When Li3HfZr2Se6 [P-31m] is calculated with r²SCAN, the unit cell volume (Z = 1) is 241.3 Å³.
We ran MACE-MPA-0 (machine-learned potential) on rhombohedral O6Sc2SrTi [R32] and found that its unit cell volume (hexagonal axes) is 388.7 Å³ and its number of formula units Z is 3.
When chalcopyrite copper iron sulfide is calculated with PBE+D3 (remark: D3 may have made this false), the volume of the conventional unit cell is 274.1 Å³, the number of atoms in the cell is 16 and the volume per atom is 17.13 Å³.
We ran MN15 on tetragonal AsBiMg2Rb2 [P4mm] and found that its volume of the unit cell is 194.7 Å³ and its number of formula units Z is 1.
We ran r²SCAN on BiZr31O64 [I-4m2] and found that its volume of the unit cell is 4370 Å³, its number of formula units Z is 4 and its volume per atom is 11.38 Å³.
When cubic BiDy4Pt4Sb3 [P-43m] is calculated with PET-OMat-S (machine-learned potential), the volume of the conventional unit cell is 293.0 Å³ and the number of formula units Z is 1.
When monoclinic MoPdSi2 [P21] is calculated with PET-OMat-S (machine-learned potential), the unit cell volume is 115.1 Å³ and the number of atoms in the cell is 8.
We ran PBEsol on xenotime-type lanthanum orthophosphate and found that its unit cell volume (Z = 4) is 326.0 Å³ and its volume per atom is 13.58 Å³.
We ran r2SCAN+rVV10 on orthorhombic F7In2Tl [Immm] and found that its volume of the unit cell is 599.6 Å³ and its number of atoms in the cell is 40.
When orthorhombic Ca3Ge5Lu2 [Pbcm] is calculated with r²SCAN, the cell volume V is 919.6 Å³, the number of atoms in the cell is 40 and the volume per atom is 22.99 Å³.
We ran r2SCAN+rVV10 on monoclinic Be2CsKO3 [C2/m] and found that its unit cell volume (56 atoms) is 938.0 Å³.
We ran r²SCAN on tetragonal B2MnO4 [I-4] and found that its cell volume V is 121.8 Å³ and its number of atoms in the cell is 14.